At the DD-RSH-CAM with spin-orbit coupling level, MgZr2O5 [Cmcm] shows a calculated DD-RSH-CAM E$_{g}$(min. direct) − E$_{g}$(fundamental) of 0.14 eV.
According to DD-RSH-CAM with spin-orbit coupling, Ag$_{3}$SO$_{4}$ [#225] has a calculated DD-RSH-CAM E$_{g}$(min. direct) − E$_{g}$(fundamental) of 0.01 eV.
According to DD-RSH-CAM with spin-orbit coupling, CsSc$_{2}$SbO$_{6}$ [#148] has a calculated DD-RSH-CAM E$_{g}$(min. direct) − E$_{g}$(fundamental) of 0.49 eV.
According to DD-RSH-CAM with spin-orbit coupling, YAl(BO3)2 [P63/m] has a calculated DD-RSH-CAM E$_{g}$(min. direct) − E$_{g}$(fundamental) of 0.05 eV.